DFT results

Formula; Symmetry; Case; Functional; Result
tetragonal AlCrSnO6 (aluminum chromium tin oxide); P42nm; at 600 K; r2SCAN+U; "lattice heat conductivity 4.9 W/(m·K); lattice thermal conductivity without isotope scattering 4.9 W/(m·K); lattice contribution to the thermal conductivity with 100 nm grains 3.9 W/(m·K); phonon thermal diffusivity D_ph 1.3 mm²/s; isochoric heat capacity Cv 3.76 MJ/(m³ K); heat-capacity-weighted relative anharmonic linewidth (% of phonon frequency) 3.9"
monoclinic Ta3SBr7; Cm; at 600 K; r2SCAN+rVV10; "lattice thermal conductivity along the a axis 2.9 W/(m·K); κ_lat (b axis) 2.9 W/(m·K); κ_L,c 1.7 W/(m·K)"
cubic Cd4Be3Si3O12Te; P-43n; at 600 K; r2SCAN; "lattice heat conductivity 2.5 W/(m·K); lattice thermal conductivity without isotope scattering 2.6 W/(m·K); lattice contribution to the thermal conductivity with 100 nm grains 1.8 W/(m·K); phonon thermal diffusivity D_ph 0.96 mm²/s; isochoric heat capacity Cv 2.64 MJ/(m³ K); heat-capacity-weighted relative anharmonic linewidth (% of phonon frequency) 3.3"
rhombohedral RbLuO2 (rubidium lutetium oxide); R-3m; at 300 K; r2SCAN; "lattice thermal conductivity along the a axis 11 W/(m·K); κ_lat (b axis) 11 W/(m·K); κ_L,c 5.1 W/(m·K)"
monoclinic MnSc2CrO6 (manganese scandium chromium oxide); P21/c; at 300 K; r2SCAN+U; "lattice thermal conductivity along the a axis 7.7 W/(m·K); κ_lat (b axis) 9.6 W/(m·K); κ_L,c 5.8 W/(m·K)"
tetragonal LiGeBO4; I-4; at 600 K; r2SCAN; "lattice heat conductivity 9.2 W/(m·K); lattice thermal conductivity without isotope scattering 9.4 W/(m·K); lattice contribution to the thermal conductivity with 100 nm grains 6.4 W/(m·K); phonon thermal diffusivity D_ph 2.6 mm²/s; isochoric heat capacity Cv 3.55 MJ/(m³ K); heat-capacity-weighted relative anharmonic linewidth (% of phonon frequency) 2.1"
rhombohedral CoMn3O8 (cobalt manganese oxide); R-3m; at 300 K; r2SCAN+U+rVV10; "lattice thermal conductivity along the a axis 150 W/(m·K); κ_lat (b axis) 150 W/(m·K); κ_L,c 5.3 W/(m·K)"
monoclinic HfZr2S6 (hafnium zirconium sulfide); C2/m; at 300 K; r2SCAN+rVV10; "lattice thermal conductivity along the a axis 3.8 W/(m·K); κ_lat (b axis) 11 W/(m·K); κ_L,c 6.5 W/(m·K)"
tetragonal Ba4Ga4SnSe12 (barium gallium tin selenide); P-421c; at 600 K; r2SCAN+rVV10; "lattice heat conductivity 0.56 W/(m·K); lattice thermal conductivity without isotope scattering 0.56 W/(m·K); lattice contribution to the thermal conductivity with 100 nm grains 0.51 W/(m·K); phonon thermal diffusivity D_ph 0.39 mm²/s; isochoric heat capacity Cv 1.42 MJ/(m³ K); heat-capacity-weighted relative anharmonic linewidth (% of phonon frequency) 3.8"
orthorhombic SrCaMgAs2 (strontium calcium magnesium arsenide); Cmc21; at 600 K; r2SCAN+rVV10; "lattice thermal conductivity along the a axis 1.8 W/(m·K); κ_lat (b axis) 1.2 W/(m·K); κ_L,c 1.3 W/(m·K)"
GaRuF6; R-3; at 300 K; r2SCAN; "lattice thermal conductivity along the a axis 12 W/(m·K); κ_lat (b axis) 12 W/(m·K); κ_L,c 16 W/(m·K)"
cubic Be3Mn4Ge3O12S; P-43n; at 600 K; r2SCAN+U; "lattice heat conductivity 4.7 W/(m·K); lattice thermal conductivity without isotope scattering 4.8 W/(m·K); lattice contribution to the thermal conductivity with 100 nm grains 2.9 W/(m·K); phonon thermal diffusivity D_ph 1.7 mm²/s; isochoric heat capacity Cv 2.82 MJ/(m³ K); heat-capacity-weighted relative anharmonic linewidth (% of phonon frequency) 2.6"